DFT results

We ran r2SCAN+rVV10 on Fm-3m RbBr(100) on R-3c IrF3(10-14), fit 2 and found that its interfacial work of separation is 1.15 J/m², its shortest nearest-neighbour distance across the interface is 2.45 Å and its interface dipole is -3.48 eV.
We ran r2SCAN+rVV10 on Ag$_2$PdBr$_2$Cl$_2$ in Cmce and found that its m*$_h$,∥c is 0.81 m_0, its m$_h$* (∥ a) is 0.87 m_0 and its b-axis hole effective mass is 1.1 m_0.